{"formula": "LaAcCuS4", "sg": "P21/m", "xc": "r2SCAN", "number of 5d electrons per lanthanum atom in filled states": 1.8, "number of 4f electrons per lanthanum atom in filled states": 0.2, "La 4f-band center vs. EF (occupied states) [eV]": -2.09, "number of 3d electrons per copper atom in filled states": 9.6, "Cu 3d-band center vs. EF (occupied states) [eV]": -2.68, "number of 6d electrons per actinium atom in filled states": 1.8}
{"formula": "LiV3Co4Sb4", "sg": "I-42m", "xc": "r2SCAN", "number of 3d electrons per vanadium atom in filled states": 3.9, "VBM-referenced center of mass of the occupied V 3d partial DOS [eV]": -1.64, "number of 3d electrons per cobalt atom in filled states": 8.0, "VBM-referenced center of mass of the occupied Co 3d partial DOS [eV]": -1.64, "number of 5s electrons per antimony atom in filled states": 1.6, "VBM-referenced center of mass of the occupied Sb 5s partial DOS [eV]": -9.98}
{"formula": "Hg2AsP2Cl", "sg": "C2/c", "xc": "r2SCAN", "number of 5d electrons per mercury atom in filled states": 9.9, "VBM-referenced center of mass of the occupied Hg 5d partial DOS [eV]": -6.63, "number of 4s electrons per arsenic atom in filled states": 1.7, "VBM-referenced center of mass of the occupied As 4s partial DOS [eV]": -11.35, "number of 4p electrons per arsenic atom in filled states": 3.5, "number of 3p electrons per phosphorus atom in filled states": 3.6}
{"formula": "Na2Fe(AsO4)(CO3)", "sg": "P21/m", "xc": "r2SCAN+U", "number of 4p electrons per arsenic atom in filled states": 1.2, "VBM-referenced center of mass of the occupied As 4p partial DOS [eV]": -5.19, "number of 2p electrons per oxygen atom in filled states": 5.0, "VBM-referenced center of mass of the occupied O 2p partial DOS [eV]": -3.01}
{"formula": "Y2SnGe", "sg": "P21/m", "xc": "r2SCAN", "number of 4d electrons per yttrium atom in filled states": 2.1, "Y 4d-band center vs. EF (occupied states) [eV]": -2.02, "number of 5s electrons per tin atom in filled states": 1.3, "Sn 5s-band center vs. EF (occupied states) [eV]": -7.73, "number of 5p electrons per tin atom in filled states": 2.9, "Sn 5p-band center vs. EF (occupied states) [eV]": -2.60}
{"formula": "Y2Se5", "sg": "Cmcm", "xc": "r2SCAN+rVV10", "number of 4d electrons per yttrium atom in filled states": 1.9, "number of 4p electrons per selenium atom in filled states": 4.4, "Se 4p-band center vs. EF (occupied states) [eV]": -3.19}
{"formula": "SnSb3As", "sg": "Cc", "xc": "r2SCAN+rVV10", "number of 5p electrons per antimony atom in filled states": 3.1, "VBM-referenced center of mass of the occupied Sb 5p partial DOS [eV]": -2.76, "number of 4s electrons per arsenic atom in filled states": 1.8, "VBM-referenced center of mass of the occupied As 4s partial DOS [eV]": -10.59, "number of 4p electrons per arsenic atom in filled states": 3.4, "VBM-referenced center of mass of the occupied As 4p partial DOS [eV]": -2.99}
{"formula": "Ru2IrO6", "sg": "P321", "xc": "r2SCAN", "number of 4d electrons per ruthenium atom in filled states": 6.0, "Ru 4d-band center vs. EF (occupied states) [eV]": -3.56, "number of 5d electrons per iridium atom in filled states": 6.7, "Ir 5d-band center vs. EF (occupied states) [eV]": -3.63, "number of 2p electrons per oxygen atom in filled states": 4.8, "O 2p-band center vs. EF (occupied states) [eV]": -5.18}